Boltzmann equation in PET-MAD, on a structure that the potential relaxed and DFT didn't run on WTe2 in P63/mmc, temperature: 300, grain: 50 finished: mean LTC in 50 nm grains at room temperature from Boltzmann transport calculations using a machine-learned force field = 2.40 W/(m·K)